First-principles data

r2SCAN+rVV10 gives Ca2Mn2AuP3 (P3m1) a unit cell volume (8 atoms) of 159.5 Å³ and a volume per atom of 19.94 Å³. r2SCAN predicts that orthorhombic MgPt₅ (Cmmm) has a unit cell volume (12 atoms) of 182.4 Å³ and a volume per atom of 15.20 Å³.